Calculated properties

PBEsol predicts that Pd2CoPtGe4 [Pm] has a unit cell volume (Z = 1) of 120.6 Å³ and a volume per atom of 15.08 Å³.
r2SCAN+rVV10 gives Pa(BH4)4 [I-42m] a unit cell volume of 293.2 Å³ and a number of atoms in the cell of 42.
PBEsol gives LiVS3 [P1] (remark: doubtful: it relaxed to a cell whose proportions differ from the given one's by over 8%) a unit cell volume of 105.7 Å³ and a number of formula units Z of 1.
r2SCAN+rVV10 gives Sr3TaP3O [Pnma] a unit cell volume of 834.2 Å³ and a number of atoms in the cell of 32.
r2SCAN+D3(BJ) predicts that Sb4S3SeTe2 [R3m] has a unit cell volume (hexagonal axes) of 817.6 Å³, a number of atoms in the cell of 30 and a volume per atom of 27.25 Å³.
PET-OMat-S (machine-learned potential) gives NiRu2Cu5 [Pmmm] a unit cell volume (8 atoms) of 98.74 Å³.
SCAN gives Na2CdGe2Se6 [Cc] a unit cell volume of 1214 Å³ and a number of atoms in the cell of 44.
PBE predicts that InGaCuO4 [R3m] has a unit cell volume (hexagonal axes, Z = 3) of 253.4 Å³ and a volume per atom of 12.07 Å³.
SevenNet-0 (machine-learned potential) predicts that VCr2CoRh4 [I4/mmm] has a unit cell volume of 212.2 Å³ and a number of atoms in the cell of 16.
PBEsol gives La2Yb2Se5S [Cm] a unit cell volume of 507.7 Å³ and a number of formula units Z of 2.
PET-MAD-S 1.6 (machine-learned potential) gives Ti4SbN2S [P-6m2] a unit cell volume (Z = 1) of 106.8 Å³.
PET-OMat-S (machine-learned potential) gives In2GaSb3 [P3m1] a unit cell volume of 206.5 Å³ and a number of atoms in the cell of 6.
PBE predicts that InSbTe3 [Cc] has a unit cell volume (Z = 4) of 769.9 Å³.
revTPSS gives CoB [P63/mmc] a unit cell volume of 31.82 Å³, a number of formula units Z of 2 and a volume per atom of 7.955 Å³.
PBEsol gives HfZr7C4N [R3m] a unit cell volume (hexagonal axes) of 597.2 Å³, a number of atoms in the cell of 39 and a volume per atom of 15.31 Å³.
r2SCAN+rVV10 predicts that Ti3Mn3IrRh2Sn3 [Imm2] has a unit cell volume (Z = 2) of 351.0 Å³.